First-principles data

Calculations on Al<sub>2</sub>CaSe<sub>4</sub> (space group #66) with r²SCAN+rVV10 yield an rms atomic displacement of calcium per Cartesian direction at 298 K of 0.130 Å, an rms atomic displacement of aluminum per Cartesian direction at 298 K of 0.102 Å and an rms atomic displacement of selenium per Cartesian direction at 298 K of 0.104 Å. Calculations on AlPtSc (space group #62) with DFT-r2SCAN yield an rms atomic displacement of scandium per Cartesian direction at 298 K of 0.085 Å, an rms atomic displacement of platinum per Cartesian direction at 298 K of 0.080 Å and an rms atomic displacement of aluminum per Cartesian direction at 298 K of 0.085 Å. With DFT-r2SCAN, we obtain for Al<sub>4</sub>GeO<sub>8</sub> (space group #12) an rms atomic displacement of aluminum per Cartesian direction at 298 K of 0.057 Å, an rms atomic displacement of germanium per Cartesian direction at 298 K of 0.053 Å and an rms atomic displacement of oxygen per Cartesian direction at 298 K of 0.065 Å. Calculations on BaBi<sub>2</sub>Ca<sub>2</sub> (space group #164) with r²SCAN+rVV10 yield an rms atomic displacement of barium per Cartesian direction at 298 K of 0.119 Å, an rms atomic displacement of calcium per Cartesian direction at 298 K of 0.120 Å and an rms atomic displacement of bismuth per Cartesian direction at 298 K of 0.114 Å. Calculations on Ca<sub>2</sub>GaMoO<sub>6</sub> (space group #14) with r²SCAN+U yield an rms atomic displacement of calcium per Cartesian direction at 298 K of 0.082 Å, an rms atomic displacement of gallium per Cartesian direction at 298 K of 0.062 Å, an rms atomic displacement of molybdenum per Cartesian direction at 298 K of 0.054 Å and an rms atomic displacement of oxygen per Cartesian direction at 298 K of 0.079 Å. Calculations on Hf<sub>6</sub>N (space group #162) with DFT-r2SCAN yield an rms atomic displacement of hafnium per Cartesian direction at 298 K of 0.064 Å and an rms atomic displacement of nitrogen per Cartesian direction at 298 K of 0.068 Å. With DFT-r2SCAN, we obtain for Nb6Co16Si7 (space group Fm-3m) an rms atomic displacement of niobium per Cartesian direction at 298 K of 0.062 Å, an rms atomic displacement of cobalt per Cartesian direction at 298 K of 0.058 Å and an rms atomic displacement of silicon per Cartesian direction at 298 K of 0.061 Å. With r²SCAN+rVV10, we obtain for CsMnP (space group #129) an rms atomic displacement of cesium per Cartesian direction at 298 K of 0.123 Å, an rms atomic displacement of manganese per Cartesian direction at 298 K of 0.096 Å and an rms atomic displacement of phosphorus per Cartesian direction at 298 K of 0.098 Å. Calculations on Ag<sub>2</sub>CaF<sub>8</sub>Zn (space group #2) with DFT-r2SCAN yield an rms atomic displacement of silver per Cartesian direction at 298 K of 0.104 Å, an rms atomic displacement of calcium per Cartesian direction at 298 K of 0.123 Å, an rms atomic displacement of zinc per Cartesian direction at 298 K of 0.104 Å and an rms atomic displacement of fluorine per Cartesian direction at 298 K of 0.151 Å. Calculations on BaCo<sub>2</sub>O<sub>5</sub>Y (space group #1) with r²SCAN+U yield an rms atomic displacement of barium per Cartesian direction at 298 K of 0.088 Å, an rms atomic displacement of yttrium per Cartesian direction at 298 K of 0.072 Å, an rms atomic displacement of cobalt per Cartesian direction at 298 K of 0.070 Å and an rms atomic displacement of oxygen per Cartesian direction at 298 K of 0.088 Å. With r²SCAN+U, we obtain for Mg2MoO4 (space group P4122) an rms atomic displacement of magnesium per Cartesian direction at 298 K of 0.072 Å, an rms atomic displacement of molybdenum per Cartesian direction at 298 K of 0.060 Å and an rms atomic displacement of oxygen per Cartesian direction at 298 K of 0.073 Å. Calculations on Ba<sub>2</sub>CaO<sub>6</sub>U (space group #14) with DFT-r2SCAN yield an rms atomic displacement of barium per Cartesian direction at 298 K of 0.095 Å, an rms atomic displacement of calcium per Cartesian direction at 298 K of 0.075 Å, an rms atomic displacement of uranium per Cartesian direction at 298 K of 0.061 Å and an rms atomic displacement of oxygen per Cartesian direction at 298 K of 0.114 Å.